Calculated properties

| Compound | Symmetry | System | expt. | Functional | Result |
|---|---|---|---|---|---|
| LiSc$_2$Mg$_2$Ti$_2$C | R$\bar{3}$m | - | - | r²SCAN | mass density 2.75 g/cm^3; ΔE vs. competing phases 90 meV atom⁻¹; cohesion energy 3.97 eV atom⁻¹; N(E$_F$) 0.75 per eV per atom |
| HfTa$_2$B$_7$ | Pmmm | no spin | - | r²SCAN | mass density 10.99 g/cm^3; cohesion energy 7.18 eV atom⁻¹; N(E$_F$) 0.19 per eV per atom |
| Hf2(CN2)N2 | P21/c | no spin | - | r²SCAN | mass density 8.62 g/cm^3; cohesion energy 6.84 eV atom⁻¹ |
| BaCuO2 | Cmcm | - | - | r²SCAN | mass density 5.97 g/cm^3; ΔE vs. competing phases 21 meV atom⁻¹; cohesion energy 4.75 eV atom⁻¹ |
| Lu$_2$Fe$_3$Si | P6$_3$/mmc | - | - | GGA-PBE | mass density 9.85 g/cm^3; ΔE vs. competing phases -12 meV atom⁻¹; cohesion energy 5.01 eV atom⁻¹; N(E$_F$) 0.46 per eV per atom |
| WC-type VN | P$\bar{6}$m2 | - | VN (Fm-3m): density = 6.13 g/cm³ (298 K) | GGA-PBEsol | mass density 6.470 g/cm^3; mean distance to the closest neighbouring atom 2.041 Å; cell length a 2.710 Å; cell length c 2.621 Å; avg. NN distance at the V site (6 neighbors) 2.041 Å |
| TaI4Br | Pmmn | - | - | r²SCAN+D4 | mass density 4.62 g/cm^3; ΔE vs. competing phases 57 meV atom⁻¹ |
| half-Heusler ScPtBi | - | - | - | r²SCAN+D4 | mass density 11.03 g/cm^3; ΔE vs. competing phases -162 meV atom⁻¹; N(E$_F$) 0.01 per eV per atom |
| HfTaPb$_5$Te | P4/nmm | - | - | r²SCAN+rVV10 | mass density 11.30 g/cm^3; ΔE vs. competing phases 33 meV atom⁻¹; cohesion energy 4.30 eV atom⁻¹; N(E$_F$) 0.48 per eV per atom |
| PbZrCl$_2$ | P$\bar{6}$m2 | - | - | r²SCAN+rVV10 | mass density 5.82 g/cm^3; cohesion energy 4.31 eV atom⁻¹; N(E$_F$) 0.223 per eV per atom |
| MnCoSn | P6$_3$/mmc | - | density = 9.17 g/cm³ (Ni2In type, 295 K, X-ray density, X-ray powder diffraction) | r²SCAN | mass density 8.56 g/cm^3; cohesion energy 3.74 eV atom⁻¹; N(E$_F$) 0.36 per eV per atom |
| SmTl | P4/mmm | - | - | GGA-PBE | mass density 10.26 g/cm^3; ΔE vs. competing phases 1 meV atom⁻¹; N(E$_F$) 0.70 per eV per atom |
| rhombohedral CsTlI3 | R-3 | - | - | r²SCAN+rVV10 | mass density 5.13 g/cm^3; ΔE vs. competing phases 43 meV atom⁻¹; cohesion energy 2.49 eV atom⁻¹ |
| NpPd$_2$Ge$_2$ | P2$_1$/m | - | - | r²SCAN | mass density 10.49 g/cm^3; ΔE vs. competing phases -8 meV atom⁻¹; cohesion energy 4.77 eV atom⁻¹; N(E$_F$) 0.49 per eV per atom |
| CdSe | P6$_3$/mmc | - | CdSe (P63mc): density = 5.74 g/cm³ (300 K) | r²SCAN | mass density 6.805 g/cm^3; mean distance to the closest neighbouring atom 2.858 Å; cell length a 4.022 Å; cell length c 6.667 Å; shortest interatomic distance involving Cd 2.858 Å |
| Ni$_3$Sc$_2$S$_6$ | P$\bar{3}$1m | - | - | r²SCAN | mass density 4.04 g/cm^3; cohesion energy 4.82 eV atom⁻¹ |